DFT results

Task: estimate the RPBE result for SnSi5C6 (P31m).
Answer: unit cell volume 138.6 Å³, number of formula units Z 1 and volume per atom 11.55 Å³

Task: estimate the DFT (r2SCAN) result for VMo (P4/nmm).
Answer: unit cell volume 57.44 Å³ and number of atoms in the cell 4

Q: What does MACE-MPA-0 (machine-learned potential) give for KRuAlH₆ (P312)?
A: The unit-cell volume is 101.2 Å³ and the number of formula units Z is 1.

Q: What does DFT (r2SCAN) give for BaSbTe₃ (P2₁2₁2₁)?
A: The cell volume V is 1475 Å³ and the number of atoms in the cell is 40.

Q: What does DFT (PBEsol) give for La₄Sc (R-3m)?
A: The unit cell volume (hexagonal axes, 15 atoms) is 474.0 Å³.

Task: estimate the rSCAN result for Na3As-type Na₃Sb.
Answer: volume of the unit cell 233.0 Å³ and number of formula units Z 2

Q: What does PET-OMAD-S (machine-learned potential) give for KCu3S2 (C2/m)?
A: The conventional cell volume (24 atoms) is 412.3 Å³ and the volume per atom is 17.18 Å³.

Task: estimate the DFT (r2SCAN) result for GdInO2 (C2/m).
Answer: cell volume V (144 atoms) 2352 Å³

Task: estimate the DFT (PBEsol) result for YbNi₂As₂ (I4/mmm).
Answer: cell volume V 155.2 Å³ and number of formula units Z 2

Q: What does MACE-MPA-0 (machine-learned potential) give for Ga₄As₂BrCl (Pm) (remark: doubtful: it relaxed to a cell whose proportions differ from the given one's by over 8%)?
A: The unit cell volume is 239.2 Å³, the number of atoms in the cell is 8 and the volume per atom is 29.90 Å³.

Q: What does hybrid DFT (HSE06) give for Ag₂POF₅ (Imm2)?
A: The conventional cell volume is 301.4 Å³ and the number of atoms in the cell is 18.

Q: What does SevenNet-0 (machine-learned potential) give for VFe (Imma)?
A: The unit-cell volume (8 atoms) is 94.24 Å³.

Q: What does hybrid DFT (HSE06) give for Gd₂YZn₆Al₆ (Fmmm)?
A: The conventional cell volume is 1120 Å³ and the number of formula units Z is 4.

Q: What does DFT (r2SCAN) give for Sc3InGaN5 (Imm2)?
A: The unit cell volume (20 atoms) is 227.2 Å³.

Task: estimate the DFT (PBEsol) result for SrPd₅Ge₂ (Immm).
Answer: volume of the unit cell 279.1 Å³, number of atoms in the cell 16 and volume per atom 17.45 Å³

Task: estimate the DFT (r2SCAN) result for URh₂B₂C (I4/mmm).
Answer: unit cell volume 147.8 Å³ and number of atoms in the cell 12

Q: What does optB86b-vdW give for BaZnSi (P6₃/mmc)?
A: The unit cell volume is 158.8 Å³ and the number of formula units Z is 2.

Task: estimate the DFT (LDA) result for Ag (R-3m).
Answer: unit cell volume (hexagonal axes, 9 atoms) 146.9 Å³ and volume per atom 16.32 Å³

Task: estimate the DFT (LDA) result for ZrTi₃Si₄ (Pmmm).
Answer: cell volume 117.2 Å³, number of formula units Z 1 and volume per atom 14.65 Å³

Q: What does DFT (r2SCAN) give for MoFePt₂ (I4/mmm)?
A: The unit cell volume is 116.2 Å³ and the number of formula units Z is 2.

Task: estimate the r2SCAN+rVV10 result for Rb2PaU2S6 (C2/m).
Answer: conventional cell volume 671.0 Å³ and number of atoms in the cell 22

Task: estimate the DFT (r2SCAN) result for MnN (I4/mmm).
Answer: conventional cell volume 36.70 Å³ and number of atoms in the cell 4

Task: estimate the PET-OMat-S (machine-learned potential) result for Ag₂HgGeSeTe₃ (Ama2).
Answer: cell volume V 1019 Å³ and number of atoms in the cell 32

Task: estimate the PET-OMAD-S (machine-learned potential) result for TlSe-type InGaSe₂ (I4/mcm).
Answer: cell volume V 393.6 Å³, number of atoms in the cell 16 and volume per atom 24.60 Å³

Task: estimate the r2SCAN+rVV10 result for AgGaCl₅ (I-4).
Answer: unit cell volume 330.0 Å³ and number of formula units Z 2

Q: What does optPBE-vdW give for InScSe₂ (P4/mmm)?
A: The volume of the unit cell is 97.88 Å³ and the number of atoms in the cell is 4.

Q: What does DFT (r2SCAN) give for Ba2AgAl3Sn4 (P-4m2)?
A: The volume of the unit cell is 272.0 Å³ and the number of atoms in the cell is 10.

Task: estimate the PET-MAD-S 1.6+D3(BJ) (machine-learned potential) result for GaS (R-3m).
Answer: cell volume V (hexagonal axes) 256.5 Å³, number of atoms in the cell 12 and volume per atom 21.38 Å³

Q: What does DFT (r2SCAN) give for Nd2BeO4 (Pna21)?
A: The volume of the unit cell is 677.0 Å³ and the number of atoms in the cell is 56.

Task: estimate the PET-OMat-S (machine-learned potential) result for Mg5S4Se (I-4m2).
Answer: unit-cell volume 476.6 Å³, number of formula units Z 2 and volume per atom 23.83 Å³

Q: What does SevenNet-0+D3(BJ) (machine-learned potential) give for LiInRuH₆ (P312)?
A: The volume of the unit cell is 86.21 Å³ and the number of atoms in the cell is 9.

Q: What does hybrid DFT (HSE06) give for In3NPSb (Cm)?
A: The conventional cell volume is 296.3 Å³ and the number of atoms in the cell is 12.